Crystal & Symmetry & Method & Formation energy [eV/atom] \\
\hline
CdCu$_{2}$GeSSe$_{3}$ & Cm & r2SCAN & -0.4 \\
C$_{14}$H$_{14}$PtO$_{16}$ & P-1 & rVV10 & -0.8 \\